First-principles data

At the r2SCAN meta-GGA level, thiospinel CuRh2S4 shows an ε″ (interband, 3 eV) of 15 and an ε″ (interband, 5 eV) of 4.5.
According to r2SCAN meta-GGA, BaRhSiN [P4/nmm] has an ε″ (interband, 3 eV) of 8.1 and an ε″ (interband, 5 eV) of 3.8.
According to r2SCAN meta-GGA, Au2 Ca1 La3 [Pmc2_1] has an ε″ (interband, 3 eV) of 6.7 and an ε″ (interband, 5 eV) of 5.6.
At the r2SCAN meta-GGA level, In3 Rh4 Y2 [Cmce] shows an ε″ (interband, 3 eV) of 12 and an ε″ (interband, 5 eV) of 6.7.